Calculated properties

Fe4Pt2CuGa (I4/mmm) by DFT (r2SCAN) → net moment per formula unit 12.12 μB
Fe5Co3 (Im-3m) by DFT (PBEsol) → total moment μ_tot 18.25 μB per formula unit
CrGa3Al2 (R-3c) by DFT (PBE) → magnetic moment 0.00 μB per formula unit
niobium diphosphide (C2/m) by DFT (r2SCAN) → total magnetization per formula unit 0.00 μ_B
Pt8Ni2ZnHg (I4/mmm) by DFT (r2SCAN) (remark: another spin order may be lower) → magnetic moment 3.47 μB/formula unit
CuSc2TaN4 (Pbca) by DFT (r2SCAN) → total spin moment 0.00 μB/formula unit
Mg5ZrCr4O15 (Pmm2) by PBE+U → net moment per formula unit 0.00 μB
Fe2Co3PtNi2 (Cmmm) by HISS (remark: another spin order may be lower) → total spin moment per formula unit 14.21 μB
Ta2P (Pnnm) by DFT (r2SCAN) → magnetic moment 0.00 μB per formula unit
Ti5Nb3 (P4/mmm) by DFT (PBEsol) → total spin moment 0.00 μB per formula unit
Rb5CdF8 (I-4) by DFT (r2SCAN) → net moment per formula unit 1.00 μB
barium nickel pyrophosphate (P-1) by r2SCAN+U → magnetic moment 0.00 μB/formula unit
Cu2InAlTe4 (I-4) by hybrid DFT (HSE06) → total spin moment 0.00 μB/formula unit
LiBe3O(BO3)(CO3) (P1) by DFT (r2SCAN) → total magnetic moment per formula unit 0.00 μB
CuIn8Sn (P4/mmm) by DFT (r2SCAN) → net magnetic moment 0.00 μB/formula unit
Sr2ZnGeN (P21/m) by r2SCAN+rVV10 → net magnetic moment 0.21 μB/formula unit